the calcium zirconium nitride CaZr2N3 (Immm) was studied in r²SCAN, where its energy above the convex hull equals 220 meV atom⁻¹, its E_coh equals 6.25 eV atom⁻¹, its N(E_F) equals 0.47 per eV per atom, its band-structure Sommerfeld coefficient γ_band equals 6.60 mJ/(mol K²) and its D_calc equals 5.06 g cm⁻³.
Within r²SCAN, intermetallic BaAgAuZn (R3m) is found to have an energy above the convex hull of 48 meV atom⁻¹, an E_coh of 2.88 eV atom⁻¹, a N(E_F) of 0.46 per eV per atom, a band-structure Sommerfeld coefficient γ_band of 4.36 mJ/(mol K²), a D_calc of 8.16 g cm⁻³ and a ΔH_f (incl. SOC) of -0.431 eV atom⁻¹.
intermetallic BaZn5 (Pnma) was studied in r²SCAN, where its energy above the convex hull equals 0.0 meV atom⁻¹, its E_coh equals 1.83 eV atom⁻¹, its N(E_F) equals 0.42 per eV per atom, its band-structure Sommerfeld coefficient γ_band equals 5.94 mJ/(mol K²) and its D_calc equals 6.55 g cm⁻³.
the lanthanum copper oxide LaCuO3 (Pm-3m) was studied in PBEsol+DMFT, where its Sommerfeld coefficient γ equals 3.290 mJ/(mol K²).
Within r2SCAN+rVV10, Ti0.46Nb0.32Ta0.22O2.27 glass (remark: a learned potential made the glass) is found to have a S_vib(300 K) of 2.24 k_B per atom and a zero-point energy of 73.1 meV atom⁻¹.
intermetallic Fe5Ni2 (I4/mmm) was studied in r²SCAN, where its vibrational entropy at 50 K equals 11.2 J/(mol K), its vibrational entropy at 100 K equals 49.0 J/(mol K), its vibrational entropy at 200 K equals 130.9 J/(mol K), its vibrational entropy at 298 K equals 191.8 J/(mol K), its vibrational entropy at 600 K equals 308.0 J/(mol K) and its vibrational entropy at 1000 K equals 396.2 J/(mol K).
the iron arsenide Fe3As (Pm-3n) was studied in PBEsol+DMFT, where its Sommerfeld coefficient γ equals 81.96 mJ/(mol K²).
Within r²SCAN, intermetallic Sr2RhZn3 (Pmm2) is found to have an energy above the convex hull of 38 meV atom⁻¹, an E_coh of 2.55 eV atom⁻¹, a N(E_F) of 0.44 per eV per atom, a band-structure Sommerfeld coefficient γ_band of 6.18 mJ/(mol K²) and a D_calc of 5.44 g cm⁻³.
the calcium gold aluminum germanide Ca2Au3Al4Ge2 (Cmmm) was studied in r²SCAN, where its energy above the convex hull equals 0.0 meV atom⁻¹, its E_coh equals 3.96 eV atom⁻¹, its N(E_F) equals 0.30 per eV per atom, its band-structure Sommerfeld coefficient γ_band equals 7.7 mJ/(mol K²), its D_calc equals 6.93 g cm⁻³ and its ΔH_f (incl. SOC) equals -0.664 eV atom⁻¹.
Within r²SCAN, Cu6Sn5 with 2/10 of the Sn sublattice occupied by Al is found to have a relative volume change upon formation from the pure elements of -4.57 %, a ΔH_f of -0.0567 eV/atom and an energy above the convex hull of competing phases of 0.047 eV/atom.
the platinum scandium oxide Pt2Sc2O7 (Fd-3m) was studied in r2SCAN, quasi-harmonic to first order, at constant pressure, with the electrons' part, if any, where its r2SCAN-calculated heat capacity Cp at 300 K equals 204 J/(mol K).
Within r2SCAN+rVV10, the barium indium antimonide BaInSb (Pnma) is found to have an energy above the convex hull of 0.0 meV atom⁻¹, an E_coh of 3.47 eV atom⁻¹, a N(E_F) of 0.08 per eV per atom, a band-structure Sommerfeld coefficient γ_band of 0.57 mJ/(mol K²), a D_calc of 5.73 g cm⁻³ and a ΔH_f (incl. SOC) of -0.920 eV atom⁻¹.
TiWCo9Cu (R3m) was studied in PBEsol+DMFT, where its Sommerfeld coefficient γ equals 97.76 mJ/(mol K²).
intermetallic MnCo3 (P63/mmc) (-1% isotropic strain within the (0001) plane) was studied in PBEsol+DMFT, where its Sommerfeld coefficient γ equals 33.948 mJ/(mol K²).
Within r²SCAN, the calcium lanthanum silicide CaLaSi2 (Cmcm) is found to have an energy above the convex hull of 35 meV atom⁻¹, an E_coh of 4.53 eV atom⁻¹, a N(E_F) of 0.48 per eV per atom, a band-structure Sommerfeld coefficient γ_band of 4.52 mJ/(mol K²) and a D_calc of 3.93 g cm⁻³.
Within r2SCAN+rVV10, MnTeSe4 (C2/m) is found to have a vibrational entropy at 50 K of 32.4 J/(mol K), a vibrational entropy at 100 K of 90.6 J/(mol K), a vibrational entropy at 200 K of 177.0 J/(mol K), a vibrational entropy at 298 K of 233.4 J/(mol K), a vibrational entropy at 600 K of 335.4 J/(mol K) and a vibrational entropy at 1000 K of 411.6 J/(mol K).